First-principles data

Ir4Fe in C2/m, at 8 GPa by PBEsol+DMFT -> Sommerfeld constant 26.050 mJ/(mol K²)
Si-Al-Ge-O glass (cation ratio Si:Al:Ge = 50:40:10) by r2SCAN+rVV10 (remark: a learned potential made the glass) -> vibrational entropy at 300 K 1.76 k_B per atom, zero-point energy 96.8 meV per atom
HfTi3N4 in Pm-3m by r²SCAN -> ΔE_hull 37 meV per atom, cohesive energy E_c 6.85 eV per atom, density of states at the Fermi energy 0.41 per eV per atom, band value of the electronic specific heat coefficient 7.68 mJ/(mol K²), density ρ 7.76 g/cm³, formation energy per atom including spin-orbit coupling -1.899 eV per atom
Ti3Ta3B4 in Amm2, orthorhombic by r²SCAN -> ΔE_hull 27 meV per atom, cohesive energy E_c 6.97 eV per atom, density of states at the Fermi energy 0.78 per eV per atom, band value of the electronic specific heat coefficient 18.3 mJ/(mol K²), density ρ 10.05 g/cm³, formation energy per atom including spin-orbit coupling -0.705 eV per atom
MoCrP in P-62m by r²SCAN -> ΔE_hull 85 meV per atom, cohesive energy E_c 4.56 eV per atom, density of states at the Fermi energy 0.66 per eV per atom, band value of the electronic specific heat coefficient 4.68 mJ/(mol K²), density ρ 7.63 g/cm³
ordered Hf0.5Ti0.5Mo in P4/mmm, tetragonal by PBEsol+DMFT -> Sommerfeld constant 9.192 mJ/(mol K²)
Sr2CuO3 in Immm, +1% biaxial strain in the (010) plane by PBEsol+DMFT -> Sommerfeld constant 2.874 mJ/(mol K²)
Sr2MnGaTe5 in Cmc21, orthorhombic by r2SCAN+rVV10 -> S_vib(50 K) 78.3 J/(mol K), S_vib(100 K) 183.6 J/(mol K), S_vib(200 K) 321.3 J/(mol K), S_vib(298 K) 406.8 J/(mol K), S_vib(600 K) 561.6 J/(mol K), S_vib(1000 K) 675.9 J/(mol K)
gallium-germanium-antimony-sulfur glass (13 at.% Ga, 25 at.% Ge, 32 at.% Sb and 30 at.% S) by r2SCAN+rVV10 (remark: a learned potential made the glass) -> vibrational entropy at 300 K 4.44 k_B per atom, zero-point energy 31.0 meV per atom
Sc2TaFe in Imm2, orthorhombic by PBEsol+DMFT -> Sommerfeld constant 7.208 mJ/(mol K²)
SrPt2In3 in Cmcm, orthorhombic by r²SCAN -> ΔE_hull 105 meV per atom, cohesive energy E_c 4.06 eV per atom, density of states at the Fermi energy 0.36 per eV per atom, band value of the electronic specific heat coefficient 5.10 mJ/(mol K²), density ρ 10.07 g/cm³, formation energy per atom including spin-orbit coupling -0.645 eV per atom
NiIr2 in P-3m1, trigonal by r²SCAN -> absolute entropy at 298.15 K 103.35 J/(mol K)
Ni2SbTe in P-3m1, trigonal by r2SCAN+rVV10 -> ΔE_hull 95 meV per atom, cohesive energy E_c 3.94 eV per atom, density of states at the Fermi energy 0.58 per eV per atom, band value of the electronic specific heat coefficient 5.48 mJ/(mol K²), density ρ 8.03 g/cm³, formation energy per atom including spin-orbit coupling -0.152 eV per atom
Ca2PtAu in Fm-3m, cubic by r²SCAN -> ΔE_hull 45 meV per atom, cohesive energy E_c 4.21 eV per atom, density of states at the Fermi energy 0.51 per eV per atom, band value of the electronic specific heat coefficient 4.84 mJ/(mol K²), density ρ 8.86 g/cm³, formation energy per atom including spin-orbit coupling -0.852 eV per atom
NbB6 in R-3m by r2SCAN, harmonic, at constant volume -> harmonic heat capacity C_V at 298 K (r2SCAN) 95.2 J/(mol K)
YMg4Ru in Cmmm, orthorhombic by r²SCAN -> ΔE_hull 20 meV per atom, cohesive energy E_c 3.00 eV per atom, density of states at the Fermi energy 0.45 per eV per atom, band value of the electronic specific heat coefficient 6.36 mJ/(mol K²), density ρ 3.69 g/cm³
PbAg2S2 in P-3m1, trigonal by GGA-PBEsol -> lowest zone-center optical phonon frequency (negative if imaginary) 51.07 cm⁻¹, mean linear expansion coefficient α at 300 K 21.12 ppm/K, linear thermal expansion coefficient perpendicular to the c axis at 300 K 22.72 ppm/K, c-axis coefficient of thermal expansion (CTE) at 300 K 17.91 ppm/K, average Grüneisen parameter at 300 K 2.385, constant-pressure heat capacity at 300 K 125.85 J/(mol K)
BaMn(AsO4)2 in C2/m, monoclinic by r2SCAN+U -> C_v(50 K) 40 J/(mol K), C_v(100 K) 94 J/(mol K), C_v(200 K) 172 J/(mol K), C_v(298 K) 216 J/(mol K), C_v(600 K) 270 J/(mol K), C_v(1000 K) 288 J/(mol K)
NiTe in R-3m by PBEsol+DMFT -> Sommerfeld constant 4.146 mJ/(mol K²)
ordered Nb0.75Ta0.25Mo in P4/mmm, tetragonal by PBEsol+DMFT -> Sommerfeld constant 2.880 mJ/(mol K²)
Fe2Al3 in I4/mmm by PBEsol+DMFT -> Sommerfeld constant 17.600 mJ/(mol K²)
ZrGa3 in I4/mmm, tetragonal by r²SCAN -> ΔE_hull 12 meV per atom, cohesive energy E_c 4.06 eV per atom, density of states at the Fermi energy 0.26 per eV per atom, band value of the electronic specific heat coefficient 2.44 mJ/(mol K²), density ρ 7.25 g/cm³; vs observed: ZrGa3 (tetragonal, I4/mmm): Sommerfeld coefficient = 2.5 mJ/(mol K²)
ScHf2N3 in P-3m1 by r2SCAN, quasi-harmonic to first order, at constant pressure, with the electrons' part, if any -> r2SCAN-calculated heat capacity Cp at 300 K 119.4 J/(mol K)
Ti2Ag in I4/mmm, tetragonal by PBEsol+DMFT -> Sommerfeld constant 5.004 mJ/(mol K²)
NiCo3S4 in P-3m1 by PET-OMat, harmonic, on a structure that the potential relaxed and DFT didn't -> upper-to-lower edge frequency ratio of the lowest phonon band gap (machine-learning potential, 1 if no gap) 1.02, vibrational zero-point energy calculated with a machine learning force field 47.7 meV per atom, S_vib (298 K, MLIP) 190.4 J/(mol K)
RhGeO4 in Cmmm, orthorhombic by r²SCAN -> ΔE_hull 69 meV per atom, cohesive energy E_c 4.76 eV per atom, density of states at the Fermi energy 0.13 per eV per atom, band value of the electronic specific heat coefficient 1.80 mJ/(mol K²), density ρ 6.67 g/cm³
Y3Mg3PtCuAu in P-6 by r²SCAN -> ΔE_hull 0.0 meV per atom, cohesive energy E_c 4.05 eV per atom, density of states at the Fermi energy 0.76 per eV per atom, band value of the electronic specific heat coefficient 16.11 mJ/(mol K²), density ρ 6.75 g/cm³, formation energy per atom including spin-orbit coupling -0.670 eV per atom
BaP in Pbca, orthorhombic by r2SCAN+rVV10 -> S_vib(50 K) 12.4 J/(mol K), S_vib(100 K) 31.6 J/(mol K), S_vib(200 K) 59.6 J/(mol K), S_vib(298 K) 77.8 J/(mol K), S_vib(600 K) 111.6 J/(mol K), S_vib(1000 K) 136.8 J/(mol K)
Hf6VCrMn8 in I4/mmm, tetragonal by PBEsol+DMFT -> Sommerfeld constant 46.40 mJ/(mol K²)
La2Pt3P in Fmmm, orthorhombic by r²SCAN -> ΔE_hull 27 meV per atom, cohesive energy E_c 6.05 eV per atom, density of states at the Fermi energy 0.39 per eV per atom, band value of the electronic specific heat coefficient 5.58 mJ/(mol K²), density ρ 11.2 g/cm³, formation energy per atom including spin-orbit coupling -1.308 eV per atom
fluorite-type PtAl2 in Fm-3m by r²SCAN -> S_vib(50 K) 8.4 J/(mol K), S_vib(100 K) 26.4 J/(mol K), S_vib(200 K) 61.2 J/(mol K), S_vib(298 K) 87.0 J/(mol K), S_vib(600 K) 136.5 J/(mol K), S_vib(1000 K) 174.3 J/(mol K)
La3Au4Zn4 in Immm, orthorhombic by r²SCAN -> ΔE_hull 5 meV per atom, cohesive energy E_c 3.53 eV per atom, density of states at the Fermi energy 0.55 per eV per atom, band value of the electronic specific heat coefficient 14.3 mJ/(mol K²), density ρ 9.90 g/cm³, formation energy per atom including spin-orbit coupling -0.705 eV per atom